DFT results

1. ZnTa8 (301) (space group I4/mmm, No. 139), slab: large: DFT (r2SCAN) E_ads(O) from r2SCAN -2.969 eV